First-principles data

PET-MAD-S 1.6+D3(BJ) (machine-learned potential) predicts that Ca4ZnO5 (space group I4/mmm) has a conventional cell volume (Z = 2) of 257.0 Å³. PET-MAD-S 1.6 (machine-learned potential) gives orthorhombic ordered HgS0.5Te0.5 (space group Pmmn) a conventional cell volume (8 atoms) of 199.4 Å³. DFT (PBEsol) predicts that tetragonal LaPd5Al2 (space group I4/mmm) has a conventional cell volume of 257.8 Å³ and a number of atoms in the cell of 16. PET-OMat-S (machine-learned potential) gives tetragonal Cd4SnSe5 (space group I4/mmm) a conventional cell volume (20 atoms) of 490.0 Å³. r2SCAN meta-GGA predicts that trigonal CaMg2As2 (space group P-3m1) has a conventional cell volume of 116.4 Å³, a number of atoms in the cell of 5 and a volume per atom of 23.29 Å³. HSE06+D3 predicts that monoclinic In2TeSe (space group Cm) has a conventional cell volume of 251.6 Å³, a number of formula units Z of 2 and a volume per atom of 31.45 Å³. DFT (PBEsol) predicts that LaCo3B4O12 (space group R32) has a conventional cell volume (hexagonal axes) of 553.6 Å³ and a number of atoms in the cell of 60. DFT (PBEsol) predicts that tetragonal ordered Sr0.5Ca0.5Hf0.5Ti0.5O3 (space group I-4) has a conventional cell volume (20 atoms) of 244.7 Å³. PET-OMat-S (machine-learned potential) gives NaTl-type LiZn (space group Fd-3m) a conventional cell volume (Z = 8) of 233.3 Å³ and a volume per atom of 14.58 Å³. r2SCAN meta-GGA gives LaNi3P2 (space group P6/mmm) a conventional cell volume (6 atoms) of 86.94 Å³ and a volume per atom of 14.49 Å³. DFT (PBEsol) predicts that Al4CN2O (space group I-42m) has a conventional cell volume of 173.6 Å³ and a number of atoms in the cell of 16. OFR2 gives tetragonal Zr2ZnIn (space group P4/mmm) a conventional cell volume (4 atoms) of 78.60 Å³. LAK gives inverse perovskite Sr3SnO a conventional cell volume (Z = 1) of 140.5 Å³ and a volume per atom of 28.10 Å³. PET-OMAD-S+D3(BJ) (machine-learned potential) gives tetragonal Cs2CuAuBr6 (space group I4/mmm) a conventional cell volume of 577.8 Å³ and a number of atoms in the cell of 20. r2SCAN meta-GGA predicts that orthorhombic CsBeScSe3 (space group Cmcm) has a conventional cell volume of 644.9 Å³ and a number of formula units Z of 4. r2SCAN+D4 predicts that monoclinic WTe2Cl4 (space group Cm) has a conventional cell volume of 415.5 Å³ and a number of atoms in the cell of 14.